Simulation summary

Formula  Space group  Theory  Remark  Result
NiZrF6  R-3  DFT-HSE06  -  unit cell volume (hexagonal axes) 386.0 Å³; number of formula units Z 3
D022 TaGa3  -  DFT-PBEsol  -  unit cell volume 123.1 Å³; number of atoms in the cell 8; volume per atom 15.39 Å³
VPd9Au2  P4/mmm  DFT-r2SCAN  -  unit cell volume 182.4 Å³; number of atoms in the cell 12
LiHfRhSi  F-43m  DFT-r2SCAN  -  unit cell volume 228.7 Å³; number of atoms in the cell 16
CdHgZnTe3  Cc  DFT-PBE  -  unit cell volume 810.7 Å³; number of atoms in the cell 24; volume per atom 33.78 Å³
Hf2PdPt5  I4/mmm  DFT-PBEsol  -  unit cell volume (16 atoms) 252.3 Å³
Ag2Cu4Ni3Sn3  P3m1  PET-OMat-S (machine-learned potential)  -  unit cell volume 179.0 Å³; number of atoms in the cell 12
Sr2CoO2Cl2  I4/mmm  BLYP  -  unit cell volume 271.7 Å³; number of formula units Z 2
HfSSe  P-3m1  DFT (LDA)  -  unit cell volume 131.8 Å³; number of atoms in the cell 6
Ta2WCN2  Pm  DFT-PBE  -  unit cell volume (Z = 1) 68.68 Å³
ScVO3  R3c  MACE-MPA-0 (machine-learned potential)  -  unit cell volume (hexagonal axes, 30 atoms) 338.9 Å³; volume per atom 11.30 Å³
ZnPb2Se3  P-3m1  DFT-r2SCAN  -  unit cell volume (Z = 1) 153.6 Å³
CaNiSbH  Pnma  DFT-r2SCAN  -  unit cell volume 255.5 Å³; number of formula units Z 4
FeLa2BiO6  R-3  MACE-MPA-0 (machine-learned potential)  -  unit cell volume (hexagonal axes, 30 atoms) 445.6 Å³
CaAg2SiSe4  I222  DFT-r2SCAN  -  unit cell volume (16 atoms) 391.8 Å³
Li2MgGe3  I41/amd  DFT-r2SCAN  -  unit cell volume (24 atoms) 404.9 Å³
LiAuSb  P4222  rev-vdW-DF2  -  unit cell volume 278.7 Å³; number of atoms in the cell 12
TlTmS2  R-3m  r²SCAN+rVV10  -  unit cell volume (hexagonal axes) 298.8 Å³; number of formula units Z 3; volume per atom 24.90 Å³
LiNbS2  P-6m2  vdW-DF-C09  -  unit cell volume (4 atoms) 64.05 Å³
Ta2CrMn2Re  C2/m  DFT-r2SCAN  doubtful  unit cell volume 173.7 Å³; number of formula units Z 2
Si2S3O  C2  WC  -  unit cell volume (Z = 2) 239.8 Å³
Cs2PbGe  I-4c2  DFT-r2SCAN  -  unit cell volume (64 atoms) 2836 Å³
Be6TeS5  P3m1  DFT-r2SCAN  -  unit cell volume 189.0 Å³; number of formula units Z 1
HfZrTiN3  Imm2  PET-OMAD-S (machine-learned potential)  -  unit cell volume 130.5 Å³; number of formula units Z 2; volume per atom 10.88 Å³
BaUS3  Imma  r²SCAN+rVV10  -  unit cell volume (Z = 4) 564.0 Å³; volume per atom 28.20 Å³
Mn5SiP2  Immm  DFT-r2SCAN  -  unit cell volume 217.4 Å³; number of formula units Z 2
CaLaMn4Ge4  P4/mmm  DFT-PBEsol  -  unit cell volume 171.0 Å³; number of formula units Z 1
Cu12Sn3Sb  Pmm2  DFT-PBEsol  -  unit cell volume (Z = 1) 222.9 Å³; volume per atom 13.93 Å³
Mg2PtGa  F-43m  DFT-PBE  -  unit cell volume (Z = 4) 265.5 Å³
HfH2SeS  C2/m  rVV10  -  unit cell volume (Z = 4) 398.2 Å³
Y3Pd4Zn4  Immm  DFT-r2SCAN  -  unit cell volume (Z = 2) 412.9 Å³
NiTa2O6  P321  r²SCAN+U  -  unit cell volume (Z = 3) 301.1 Å³; volume per atom 11.15 Å³